Computed values

monoclinic LiYI4 (P2/m) | r²SCAN+rVV10 | me*: 0.82 m_0
monoclinic Sr3Au2Ga4(110) (C2/m), slab thickness = 8.3 Å | r2SCAN | average distance from each atom to its closest neighbor: 2.760 angstrom | slab thickness d between the centres of the outermost atoms: 6.984 angstrom | shortest interatomic distance d_min: 2.550 angstrom